Computed values

| compound | space group | theory | result |
|---|---|---|---|
| Pt2CrTiO6 | P-1 | r2SCAN+U | modulus of the electron spin polarization P(EF) 5 %; energy of the lowest non-ferromagnetic order relative to the ferromagnetic state -47 meV per magnetic atom |
| BaTi4Cu2 | P4/mmm | r²SCAN | modulus of the electron spin polarization P(EF) 5 % |